Within r2SCAN+U, SrLa3Fe4O12 (space group No. 11) is found to have a unit-cell volume of 480.4 Å³ and a number of atoms in the cell of 40.